Calculated properties

Task: estimate the SevenNet-l3i5 (machine-learned potential) result for C5Mo2Si3 (#160).
Answer: bulk elastic modulus 224 GPa